formula & space group & case & functional & remark & result \\
\hline
Li2 P1 Rb1 S2 Se2 & Fmm2 & - & r2SCAN+D4 & - & mean electronic relative permittivity 4.148; long-wavelength refractive index (mean over directions) 2.037 \\
Ag2 As1 P1 Se4 & P1 & electrons in the conduction band & HSE06 + spin-orbit coupling & - & Seebeck coefficient at 900 K (doping 1e+18 per cm³) -707 μV/K; Seebeck coefficient at 900 K (doping 1e+19 per cm³) -509 μV/K; Seebeck coefficient at 900 K (doping 1e+20 per cm³) -316 μV/K; Seebeck coefficient at 900 K (doping 1e+21 per cm³) -141 μV/K \\
Os3 Re1 & P6$_{3}$/mmc & - & DFT (r2SCAN) & - & states at the Fermi level per eV per atom of its element (Re 5d) 0.38; states at the Fermi level per eV per atom of its element (Os 5d) 0.53 \\
Cu1 Ir1 O4 & Cmmm & - & DFT (r2SCAN) & - & bulk over shear modulus 2.44; longitudinal sound speed 6.12 km/s; transverse sound speed 3.15 km/s; mean sound speed 3.53 km/s; Debye temperature 485 K; minimum lattice thermal conductivity 1.5 W/(m K) \\
Ge2 Te3 & P$\bar{3}$1m & neutral Te vacancy (V$_\text{Te}$), Te-rich & r2SCAN+rVV10 & - & unrelaxed formation energy 1.41 eV \\
Ir1 K1 S2 & R3m & -1.5% uniaxial strain along [0001] & hybrid DFT (HSE06) & without LO-TO splitting & highest zone-center phonon frequency 352 cm-1 \\
barium hexafluorosilicate (BaSiF$_{6}$) & R$\bar{3}$m & (11$\bar{2}$0) face, 14.4 Å film & r2SCAN+SOC & - & surface electron affinity 1.00 eV \\
Ba5 Ga2 Se8 & Cmce & - & r2SCAN+rVV10 & - & elastic constant (C44) 16.2 GPa; elastic constant (C55) 22.8 GPa; elastic constant (C66) 24.2 GPa \\
Ba1 Cr2 O8 Sr1 & R$\bar{3}$ & - & DFT (r2SCAN) & - & calculated band gap 3.41 eV \\
Co2 Cu3 Mo3 & P$\bar{6}$2m & - & MS1 & - & calculated band gap 0.00 eV \\
TiWO5 & P21/c & no spin & r2SCAN+rVV10 & - & calculated least direct gap 2.88 eV \\
manganese tantalate (MnTa$_{2}$O$_{6}$) & P$\bar{3}$1m & - & r2SCAN+U & - & field gradient Vzz (Mn) 0.64 ×10²¹ V/m²; field gradient's asymmetry (Mn) 0.00; quadrupole coupling size (Mn) 5.08 MHz; highest NQR line (Mn) 1.52 MHz; field gradient Vzz (Ta) 13.5 ×10²¹ V/m²; field gradient's asymmetry (Ta) 0.00 \\
Ca1 Ge1 Ni1 Si2 & I4mm & - & DFT (r2SCAN) & - & shear modulus 52.3 GPa; Young's modulus 133 GPa; Poisson ratio 0.27; density 4.56 g/cm³; hydrostatic bulk modulus 97.8 GPa; universal anisotropy index 0.12 \\
hexagonal ZnO(11$\bar{2}$0)/rhombohedral CaCO$_{3}$(10$\bar{1}$1) interface & - & - & r2SCAN+rVV10 with HSE06 band edges & - & valence offset (film less substrate) 0.744 eV; conduction offset (film less substrate) -3.87 eV \\
Ge2 Pt1 Se2 Te2 & C2/m & - & HSE06 + spin-orbit coupling & - & undoped conductivity over relaxation time (best conducting, 300 K) 0.0011 ×10¹⁸ per Ω m s; undoped conductivity over relaxation time (best conducting, 600 K) 0.14 ×10¹⁸ per Ω m s; undoped conductivity over relaxation time (best conducting, 900 K) 0.95 ×10¹⁸ per Ω m s; undoped conductivity over relaxation time (second, 300 K) 0.00080 ×10¹⁸ per Ω m s; undoped conductivity over relaxation time (second, 600 K) 0.10 ×10¹⁸ per Ω m s; undoped conductivity over relaxation time (second, 900 K) 0.75 ×10¹⁸ per Ω m s \\
Rb2K3IO6 & C2/m & - & r2SCAN shifted to the HSE06 gap & - & refractive index at 589 nm (at 8° from a) 1.70; refractive index at 589 nm (along b) 1.71; refractive index at 589 nm (nearly perpendicular to the ab plane) 1.72 \\